Simulation summary

When CoAl3O6 (space group R3, rhombohedral) is calculated with r2SCAN+U, the unit-cell volume (hexagonal axes, 30 atoms) is 255.6 Å³.
When NbIn3 (space group I4/mmm, tetragonal) is calculated with HSE06, the conventional cell volume (Z = 2) is 165.2 Å³.
When ordered InP0.5As0.5 (space group Pmc2_1, orthorhombic) is calculated with PBEsol+D3(BJ), the unit cell volume is 207.0 Å³ and the number of atoms in the cell is 8.
When In3Al3P2Sb3As (space group P1) is calculated with r²SCAN, the unit cell volume (12 atoms) is 332.6 Å³.
We ran MACE-MPA-0 (machine-learned potential) on PbSi2N4 (space group Pm) and found that its conventional cell volume is 172.8 Å³ and its number of atoms in the cell is 14.
We ran HSE06+D3 on InSiTe3 (space group P-31m, trigonal) and found that its volume of the conventional unit cell is 314.3 Å³ and its number of atoms in the cell is 10.
When Ti2SnO4 (space group Cmmm, orthorhombic) is calculated with r2SCAN+U+rVV10, the unit cell volume (140 atoms) is 1820 Å³ and the volume per atom is 13.00 Å³.
We ran rVV10 on Hf3ZrS8 (space group Pm) and found that its conventional cell volume (12 atoms) is 276.8 Å³.
We ran MACE-MPA-0 (machine-learned potential) on YInS2 (space group R-3m, rhombohedral) and found that its volume of the unit cell (hexagonal axes) is 316.5 Å³ and its number of formula units Z is 3.
We ran r²SCAN on Sr2CaPd3Si6 (space group C2/m, monoclinic) and found that its volume of the unit cell is 486.7 Å³ and its number of atoms in the cell is 24.
We ran PET-OMat-S (machine-learned potential) on ordered In0.5Ga0.25Al0.25P (space group Pm, monoclinic) and found that its unit cell volume is 187.8 Å³ and its number of atoms in the cell is 8.
When BaRh2Sn (space group Pmmn, orthorhombic) is calculated with PBEsol, the cell volume (Z = 2) is 189.2 Å³ and the volume per atom is 23.65 Å³.
When K8Tl3MgNbO3F12 (space group I4mm, tetragonal) is calculated with r²SCAN, the unit cell volume is 1005 Å³ and the number of formula units Z is 2.
When Ga2Sn2Bi (space group P4/mbm, tetragonal) is calculated with PBEsol, the unit cell volume is 242.6 Å³, the number of formula units Z is 2 and the volume per atom is 24.26 Å³.
We ran SCAN+rVV10 on zirconium triselenide (space group P2_1/m, monoclinic) and found that its unit cell volume is 192.5 Å³ and its number of atoms in the cell is 8.
When HfGeO4 (space group I41/amd) is calculated with MS1, the unit cell volume is 277.3 Å³, the number of atoms in the cell is 24 and the volume per atom is 11.56 Å³.